Task: estimate the r2SCAN + SOC result for electrons in Zn4InGaO7 [P63/mmc].
Answer: Seebeck coefficient at 600 K and a carrier concentration of 1e+18 cm⁻³ -381 μV K⁻¹ and Seebeck coefficient at 600 K and a carrier concentration of 1e+19 cm⁻³ -183 μV K⁻¹

Q: What does r2SCAN+rVV10 give for TlEuS2 [R-3m]?
A: The compression modulus is 45 GPa.

Q: What does r²SCAN give for TbMnSi [Pnma]?
A: The volume-normalised absorption cross-section of a small spherical particle in water over 400–700 nm is 16 μm²/μm³ and the volume-normalised absorption cross-section of a small spherical particle in water over 700–1350 nm is 5.5 μm²/μm³.

Task: estimate the r2SCAN+U result for NiAsO3 [P-31m].
Answer: ρ 4.80 g/cc and energy relative to the most stable decomposition products 89 meV per atom

Q: What does r²SCAN give for YPt4Zn2Al [R-3m]?
A: The ħω_p (intraband, unscreened) is 5.43 eV, the lowest of the three principal unscreened plasma energies is 4.75 eV, the energy of the lowest-lying plasmon is 13.29 eV, the localised surface plasmon Q factor (−ε1/ε2) for 633 nm light is 0.59, the solar absorptance at zero transmittance is 32 % and the light transmittance τv of a 10 nm layer is 27 %.

Task: estimate the r²SCAN result for Zr3Ni8Al [R3m].
Answer: Zr-4d N(EF) per eV per Zr atom 0.59, Ni-3d N(EF) per eV per Ni atom 0.59 and Al-3p N(EF) per eV per Al atom 0.44

Q: What does HSE06 + SOC give for holes in α-MoO3 [Pnma]?
A: The Seebeck coefficient at 300 K and a carrier concentration of 1e+18 cm⁻³ is 661 μV K⁻¹, the Seebeck coefficient at 300 K and a carrier concentration of 1e+19 cm⁻³ is 463 μV K⁻¹, the Seebeck coefficient at 300 K and a carrier concentration of 1e+20 cm⁻³ is 268 μV K⁻¹ and the Seebeck coefficient at 300 K and a carrier concentration of 1e+21 cm⁻³ is 90 μV K⁻¹.

Q: What does HSE06 give for ZnTlAsSe [R3m]?
A: The lowest Γ-point phonon frequency excluding acoustic modes (imaginary reported as negative) is 41.35 cm-1.

Task: estimate the HSE06 result for the O 1s core level of Ba3SrTi4O12 [I4mm].
Answer: BE relative to the VBM 526.39 eV

Task: estimate the r²SCAN result for SiS4O14 [P21/c].
Answer: magnetic moment 0.00 μB per atom

Q: What does r2SCAN+rVV10, against HSE06's band edges give for Pa-site Zr (Zr_Pa) in PaOI3 [C2/m]?
A: The dopant acceptor ionisation energy from the valence-band edge is 0.60 eV and the ionisation energy of the defect's deepest level with respect to the closer band edge is 0.60 eV.

Task: estimate the r2SCAN+rVV10 result for Tl2GeAs2Te6 [P-3].
Answer: CIELAB lightness 71, a* 2, b* -5 and CIELAB chroma 5